We ran r2SCAN on CaRh4In8 in I4/mmm and found that its shortest Rh–In distance is 2.77 Å and its shortest Ca–In distance is 3.12 Å.
We ran r2SCAN+rVV10 on SrYInCl6 in P-31c and found that its V/N is 32.1 Å³ per atom.
When C incorporated on the O sublattice in α-Sr3(PO4)2 in R-3m (site 6c at 0 0 0.33, in the growth that favours it most) is calculated with r2SCAN with HSE06 band edges (remark: further charges may be stable), the formation energy in the +4 charge state with the Fermi level at the valence band maximum is -5.15 eV, the formation energy in the +3 charge state with the Fermi level at the valence band maximum is -2.78 eV, the formation energy in the +2 charge state with the Fermi level at the valence band maximum is -1.19 eV, the formation energy in the +1 charge state with the Fermi level at the valence band maximum is 0.85 eV, the formation energy in the 0 charge state with the Fermi level at the valence band maximum is 3.89 eV and the formation energy in the -1 charge state with the Fermi level at the valence band maximum is 8.07 eV.
We ran r2SCAN+rVV10 on C2/m MgV2O6(001) on Imma Ca3GeO(100) and found that its W_sep is 1.60 J m-2, its shortest distance across the interface is 2.25 Å and its interfacial dipole energy is 2.37 eV.
When ZrAt2Br in Cmcm is calculated with r2SCAN+rVV10, the calculated Eg^SOC is 0.00 eV.
We ran r2SCAN on AgAsSe2 in R-3m and found that its energy above hull (E_hull) is 69 meV/atom, its cohesive energy Ec is 2.78 eV per atom and its ρ is 6.59 g/cm³.
We ran r2SCAN on Mg12Au2Ga5 in C2/m and found that its average partial charge on magnesium by Bader partitioning is 1.40 e, its average partial charge on gold by Bader partitioning is -3.50 e and its average partial charge on gallium by Bader partitioning is -1.95 e.
We ran r2SCAN with HSE06 band edges on Al incorporated on the Sn sublattice in Mg2SnS4 in Pnma (in the growth that favours it most) and found that its formation energy in the +1 charge state with the Fermi level at the valence band maximum is 0.90 eV, its formation energy in the 0 charge state with the Fermi level at the valence band maximum is 1.03 eV and its formation energy in the -1 charge state with the Fermi level at the valence band maximum is 1.79 eV.
We ran r2SCAN on CaAl2 in P63/mmc and found that its Ca-3d N(EF) per eV per Ca atom is 0.17 and its Al-3p N(EF) per eV per Al atom is 0.096.
When Ca6AgIn in I4/mmm is calculated with r2SCAN, the interband ε2 at 3 eV is 3.8 and the interband ε2 at 5 eV is 3.4.
When ZrCu2Ni2Ga in Imm2 (-1% biaxial strain in the (001) plane) is calculated with r2SCAN+SOC, the mean density of states in a window of roughly ±0.2 eV centred on EF is 0.690 states/eV per atom.
We ran PBEsol on a neutral Sb-on-Ga antisite (site 1 of 3) in InGa3Sb4 in Pm (32-atom cell) (remark: doubtful) and found that its net spin magnetisation per cell is 0.199 μ_B and its highest spin magnetic moment among all atomic sites is 0.027 μ_B.